Computed values

monoclinic Cu₂Rb₂S₄Zr (space group C2/m, no. 12)
functional: SevenNet-l3i5 (machine-learned potential)
cell volume (Z = 2): 401.9 Å³

HfSiC2 (space group P3m1)
functional: PET-OMat-S (machine-learned potential)
cell volume: 212.4 Å³
number of atoms in the cell: 16